Simulation summary

formula, space group, case, theory, remark, result
Cs2RbSb2Br9, P-3m1, -, r²SCAN+rVV10, -, Cs 5p electron count per atom (filled states) 6.0; occupied Cs 5p band centre relative to the VBM -7.78 eV; Rb 4p electron count per atom (filled states) 6.0; occupied Rb 4p band centre relative to the VBM -10.74 eV; Sb 5s electron count per atom (filled states) 1.9; occupied Sb 5s band centre relative to the VBM -7.97 eV
Ta3Sn, Pm-3n, -, vdW-DF3-opt2, -, formation energy from the elements 0.0 eV/atom
PdPtSe2O6, P-1, -, HSE06+BSE, -, excitation energy of the lowest-lying bright excitonic state 2.342 eV
Fe4GeO8, C2/m, -, r²SCAN+U, -, energy separation to the next valence band of the same spin 0.00 eV
LiAgTcF6, P-31c, -, r2SCAN, -, hull distance 12 meV/atom; atomisation energy per atom 4.15 eV/atom; density 4.38 g cm⁻³
Zr2Pd9Zn, P4/mmm, -, r2SCAN, -, "mean ε2 over 800–2500 nm (interband only, no Drude term) 17"
Pbam Bi2Al4O9(010) on P-43m Cu3NbS4(110), -, -, r²SCAN+rVV10 with HSE06 band edges, -, ΔEv (film relative to the substrate) -1.60 eV
BiCN2F, Cmcm, -, r2SCAN, -, formation energy from the elements -0.6 eV/atom
C7H10O5, P21, under 3 GPa pressure, r²SCAN+D3(BJ), -, calculated bandgap 4.8 eV
rhombohedral Ba3As2O8(01-12) deposited on tetragonal BaTiO3(110), -, -, r²SCAN+rVV10 with HSE06 band edges, -, ΔEv (film relative to the substrate) 0.0427 eV; ΔEc (film relative to the substrate) 3.03 eV
Ga4AsP2Bi, P-42m, -, PET-OMat-S+D3(BJ) (machine-learned potential), -, formation energy from the elements -0.2 eV/atom
Fr3LaBi2O6, P-3m1, -, r²SCAN+rVV10, -, ΔE(VB1–VB2) 0.14 eV
Mn2AuGa, P4/mmm, -, r2SCAN, -, shortest Mn–Au distance 2.76 angstrom; shortest Mn–Ga distance 2.76 angstrom
KCeSiS4, P21/m, "neutral S vacancy defect, 4f site (0.5, 0.0, 0.23), under S-rich conditions", r²SCAN+rVV10, -, formation energy 2.9 eV
Mg3TaNb2N6, C2/m, -, rev-vdW-DF2, doubtful: it includes the strain energy of another functional's geometry, "energy of mixing ΔE_mix (reference states: MgTaN2 and MgNbN2, both in space group R-3m) -5.715 meV/atom"
Ca2Ti3O8, C2/m, H interstitial, r²SCAN with HSE06 band edges, further charges may be stable, "no-phonon line energy for hole trapping by the defect in charge state 0 3.73 eV; relaxation energy for hole capture in charge state 0 1.03 eV; mean energy of the phonons coupled to hole capture by a centre of charge 0 70 meV; HR factor S, lower limit (h⁺ capture, charge state 0) 14.6; classical barrier for nonradiative hole capture in charge state 0 1.78 eV; luminescence peak if a centre of charge 0 captures a hole radiatively 2.71 eV"
WRhIr2, Ama2, -, r2SCAN, -, density of electronic states at εF 0.58 per eV per atom
Cs3Fe2I8, C2/m, -, r²SCAN+U+rVV10, -, density of electronic states at εF 0.20 per eV per atom
RbCeTeS, R3m, -, r²SCAN+rVV10, -, electron effective mass m* 22.00 m_e
ZrNiB4, Cmmm, "(110) surface, 11.2 Å film", r2SCAN, -, mean NN distance 1.907 angstrom; film thickness t from the outermost nuclear positions 9.950 angstrom; minimum interatomic distance 1.663 angstrom
YW4O12, Fmmm, -, r²SCAN+U, -, ρλ along the worst axis 60.8 ×10⁻¹⁶ Ω m²
Cu2AlBS4, I-4, -, r2SCAN, -, highest polar LO phonon frequency 631 cm^-1
Sc2Al3InN6, P1, on the lattice of Ga2Al3InN6, HSE06, -, optical absorption threshold at 10 per micron 4.821 eV; reflectivity R(λ = 589 nm) 16.87 %; refractive index at 589 nm 2.394; optical constant k at λ = 589 nm 0.000; refractive index at 193 nm 3.072; optical constant k at λ = 193 nm 1.576
YAgSSe, Cmm2, +1.5% [010] uniaxial strain, PBEsol, -, minimum optical phonon frequency ω_min at the Γ point (imaginary modes negative) 40.14 cm^-1